{"compound": "Ac₃CeO₆", "space_group": "R3̄, No. 148", "method": "r²SCAN+U", "E_above_hull [meV per atom]": 16, "crystal density [g/cc]": 7.65}
{"compound": "MgNiMn3O8", "space_group": "R-3m", "method": "r²SCAN+U", "E_above_hull [meV per atom]": 43, "crystal density [g/cc]": 4.47}
{"compound": "PdEuKO₃", "space_group": "C2/m, No. 12", "method": "r2SCAN meta-GGA", "E_above_hull [meV per atom]": 0.0, "energy of cohesion [eV atom⁻¹]": 4.55, "crystal density [g/cc]": 6.28}
{"compound": "cadmium thiogallate (CdGa₂S₄)", "method": "r2SCAN meta-GGA", "E_above_hull [meV per atom]": 0.0, "energy of cohesion [eV atom⁻¹]": 3.50, "crystal density [g/cc]": 3.95, "experiment": "density 4.03 g/cm³ (defect chalcopyrite)"}
{"compound": "PuCoF₆", "space_group": "R3̄, No. 148", "method": "r²SCAN+U", "E_above_hull [meV per atom]": 59, "crystal density [g/cc]": 5.65, "formation energy E_f calculated with spin–orbit coupling (SOC) [eV atom⁻¹]": -3.294}
{"compound": "MoAgFr₂Cl₆", "space_group": "Fm3̄m, No. 225", "method": "r²SCAN+U+rVV10", "E_above_hull [meV per atom]": 0.0, "crystal density [g/cc]": 5.11, "formation energy E_f calculated with spin–orbit coupling (SOC) [eV atom⁻¹]": -1.623}
{"compound": "Ge3SeS2", "space_group": "P21/m", "method": "r²SCAN+rVV10", "E_above_hull [meV per atom]": 64, "energy of cohesion [eV atom⁻¹]": 3.72, "crystal density [g/cc]": 4.60}
{"compound": "GeSeBr", "space_group": "C2/m", "method": "r²SCAN+rVV10", "E_above_hull [meV per atom]": 22, "energy of cohesion [eV atom⁻¹]": 3.16, "crystal density [g/cc]": 4.09}
{"compound": "Sr₃Te₄O₁₁", "space_group": "P1̄, No. 2", "method": "r2SCAN meta-GGA", "E_above_hull [meV per atom]": 0.0, "energy of cohesion [eV atom⁻¹]": 4.50, "crystal density [g/cc]": 5.22, "formation energy E_f calculated with spin–orbit coupling (SOC) [eV atom⁻¹]": -1.951}
{"compound": "rubidium calcium tribromide", "space_group": "Pnma, No. 62", "method": "r²SCAN+rVV10", "E_above_hull [meV per atom]": 6, "energy of cohesion [eV atom⁻¹]": 3.71, "crystal density [g/cc]": 3.55}
{"compound": "germanium", "space_group": "P4₂/mnm, No. 136", "method": "r2SCAN meta-GGA", "E_above_hull [meV per atom]": 112, "energy of cohesion [eV atom⁻¹]": 3.77, "crystal density [g/cc]": 4.64, "experiment": "Ge (Fd-3m): cohesive energy 3.87 eV per atom (0 K); Ge (α, Fd-3m): density 5.32 g/cm³"}
{"compound": "Mn₂PbCs₃Br₉", "space_group": "P3̄m1, No. 164", "method": "r²SCAN+U+rVV10", "E_above_hull [meV per atom]": 26, "crystal density [g/cc]": 4.69, "formation energy E_f calculated with spin–orbit coupling (SOC) [eV atom⁻¹]": -1.545}
{"compound": "Tb₂Ba₃O₅Cl₂", "space_group": "I4/mmm, No. 139", "method": "r2SCAN meta-GGA", "remark": "4f levels left out", "E_above_hull [meV per atom]": 6, "crystal density [g/cc]": 5.93}
{"compound": "W₂O₁₁P₂", "space_group": "P2₁/m, No. 11", "method": "r2SCAN meta-GGA", "E_above_hull [meV per atom]": 5, "energy of cohesion [eV atom⁻¹]": 5.90, "crystal density [g/cc]": 5.21, "formation energy E_f calculated with spin–orbit coupling (SOC) [eV atom⁻¹]": -2.298}
{"compound": "Mo₂Sr₅N₇", "space_group": "P1̄, No. 2", "method": "r2SCAN meta-GGA", "E_above_hull [meV per atom]": 0.0, "energy of cohesion [eV atom⁻¹]": 4.95, "crystal density [g/cc]": 4.84}
{"compound": "TiFeLaCaO₆", "space_group": "Pc, No. 7", "method": "r²SCAN+U", "E_above_hull [meV per atom]": 13, "crystal density [g/cc]": 5.35}
{"compound": "CuYSe₂", "space_group": "P4̄2₁m, No. 113", "method": "r2SCAN meta-GGA", "E_above_hull [meV per atom]": 57, "energy of cohesion [eV atom⁻¹]": 4.64, "crystal density [g/cc]": 5.53, "experiment": "CuYSe2 (trigonal, P-3): density 5.57 g/cm³ (X-ray)"}
{"compound": "Tb₂SmLi₃S₆", "space_group": "C2/m, No. 12", "method": "r2SCAN meta-GGA", "remark": "4f levels left out", "E_above_hull [meV per atom]": 1, "crystal density [g/cc]": 4.51}
{"compound": "C₁₆H₁₅N₃O₂", "space_group": "P1̄, No. 2", "method": "r²SCAN+rVV10", "E_above_hull [meV per atom]": 159, "energy of cohesion [eV atom⁻¹]": 5.12, "crystal density [g/cc]": 1.48}
{"compound": "Na3MnIn3S8", "space_group": "R-3m", "method": "r2SCAN meta-GGA", "E_above_hull [meV per atom]": 35, "energy of cohesion [eV atom⁻¹]": 3.49, "crystal density [g/cc]": 3.71}
{"compound": "Ba2InCrTe5", "space_group": "Cmc21", "method": "r²SCAN+rVV10", "E_above_hull [meV per atom]": 62, "energy of cohesion [eV atom⁻¹]": 3.74, "crystal density [g/cc]": 5.80, "formation energy E_f calculated with spin–orbit coupling (SOC) [eV atom⁻¹]": -1.136}
{"compound": "barium borate", "space_group": "Pbcn, No. 60", "method": "r2SCAN meta-GGA", "E_above_hull [meV per atom]": 18, "energy of cohesion [eV atom⁻¹]": 6.57, "crystal density [g/cc]": 3.75, "experiment": "BaB2O4 (β, R3c): density 3.85 g/cm³ (calculated from X-ray cell, X-ray diffraction)"}
{"compound": "RuNiKCl₆", "space_group": "P312, No. 149", "method": "r²SCAN+U+rVV10", "E_above_hull [meV per atom]": 35, "crystal density [g/cc]": 3.01}
{"compound": "phosphorus(III) iodide", "space_group": "P6₃, No. 173", "method": "r²SCAN+rVV10", "E_above_hull [meV per atom]": 12, "energy of cohesion [eV atom⁻¹]": 2.03, "crystal density [g/cc]": 4.33, "formation energy E_f calculated with spin–orbit coupling (SOC) [eV atom⁻¹]": -0.047, "experiment": "density 4.18 g/cm³ (hexagonal, X-ray density), formation enthalpy -10.9 kcal/mol (298 K, relative to white phosphorus)"}